rev-vdW-DF2 predicts that monoclinic Na$_2$In$_2$SiS$_6$ (Cc) has a cell volume V of 1096 Å³ and a number of formula units Z of 4. PET-OMAD-S (machine-learned potential) predicts that Be2Zr (P6/mmm) has a cell volume V of 40.05 Å³, a number of formula units Z of 1 and a volume per atom of 13.35 Å³. TPSS gives tetragonal TaTi$_3$ (I4/mmm) a cell volume V (Z = 2) of 138.0 Å³. DFT (r2SCAN) gives tetragonal strontium gadolinium tantalate (Sr$_2$GdTaO$_6$) (I4/m) a cell volume V (20 atoms) of 288.0 Å³ and a volume per atom of 14.40 Å³. MS0 gives TaNbV3 (Cm) a cell volume V (10 atoms) of 151.2 Å³. DFT-PBEsol predicts that InGaSb2 (P4/mmm) has a cell volume V of 101.8 Å³, a number of atoms in the cell of 4 and a volume per atom of 25.46 Å³. MACE-MPA-0 (machine-learned potential) gives monoclinic NaInSi$_2$O$_6$ (C2/c) a cell volume V of 485.0 Å³, a number of formula units Z of 4 and a volume per atom of 12.13 Å³. DFT-PBEsol gives TlGaSeTe (Fmmm) a cell volume V of 883.9 Å³ and a number of atoms in the cell of 32. r2SCAN+rVV10 gives orthorhombic K$_2$SrCl$_4$ (Pbam) a cell volume V of 428.8 Å³ and a number of formula units Z of 2. DFT-PBEsol gives CsNa2P (R-3m) a cell volume V (hexagonal axes, Z = 3) of 378.2 Å³. DFT (r2SCAN) predicts that cubic PtSbS (P2$_1$3) has a cell volume V of 243.5 Å³ and a number of formula units Z of 4. PBE+D3(BJ) gives trigonal Ti$_2$SSe$_2$Te (P3m1) a cell volume V of 259.4 Å³ and a number of formula units Z of 2. DFT (r2SCAN) predicts that tetragonal BaMgPt (P4/nmm) has a cell volume V (6 atoms) of 163.1 Å³. DFT (r2SCAN) predicts that orthorhombic ScFeZn (Imma) has a cell volume V (12 atoms) of 188.3 Å³. r2SCAN+rVV10 predicts that tetragonal Al$_2$BiP (I$\bar{4}$2d) has a cell volume V of 405.8 Å³ and a number of atoms in the cell of 16. DFT (LDA) predicts that trigonal tellurium (P3$_2$21) has a cell volume V of 96.29 Å³ and a number of atoms in the cell of 3. DFT (LDA) predicts that trigonal HfTiTaN$_3$ (P3m1) has a cell volume V (Z = 1) of 61.26 Å³. DFT-PBEsol gives orthorhombic LaSc$_3$S$_6$ (Imm2) a cell volume V of 432.5 Å³ and a number of atoms in the cell of 20. PBE+D3 gives InBP2 (R3m) a cell volume V (hexagonal axes, Z = 3) of 218.0 Å³. DFT (r2SCAN) gives monoclinic LiLa$_2$TaO$_6$ (P2$_1$/c) a cell volume V of 258.6 Å³ and a number of formula units Z of 2. PET-MAD-S 1.6+D3(BJ) (machine-learned potential) predicts that 3R-molybdenum disulphide has a cell volume V (hexagonal axes, 9 atoms) of 160.3 Å³ and a volume per atom of 17.81 Å³. DFT (r2SCAN) predicts that monoclinic Cs$_3$SrTlSn$_3$ (P2$_1$/m) has a cell volume V (Z = 2) of 748.3 Å³. r2SCAN+D3(BJ)-ATM gives In6PAs5 (C222) a cell volume V (Z = 2) of 664.6 Å³. optB86b-vdW gives orthorhombic BaMgIn$_2$Ge (Imm2) a cell volume V (10 atoms) of 273.0 Å³. DFT (r2SCAN) predicts that orthorhombic Pd$_3$CuGe$_2$ (Ibam) has a cell volume V of 358.1 Å³ and a number of formula units Z of 4. OFR2 predicts that monoclinic MgCd$_3$Te$_4$ (C2/m) has a cell volume V of 430.6 Å³ and a number of formula units Z of 2. MACE-MPA-0 (machine-learned potential) gives CsCl-type nickel monoaluminide a cell volume V of 24.00 Å³ and a number of formula units Z of 1. DFT (r2SCAN) gives zinc-blende Si$_{0.5}$Sn$_{0.5}$ a cell volume V of 217.5 Å³ and a number of atoms in the cell of 8. SevenNet-0 (machine-learned potential) gives face-centered cubic copper a cell volume V (4 atoms) of 47.15 Å³ and a volume per atom of 11.79 Å³. DFT (r2SCAN) predicts that ReFe (P4/nmm) has a cell volume V of 53.28 Å³ and a number of atoms in the cell of 4. DFT-PBEsol gives trigonal Li$_5$Al$_4$ (P$\bar{3}$m1) a cell volume V (Z = 1) of 143.4 Å³. DFT (r2SCAN) predicts that orthorhombic Li$_2$SnTeO$_6$ (Pnn2) has a cell volume V of 218.6 Å³, a number of formula units Z of 2 and a volume per atom of 10.93 Å³.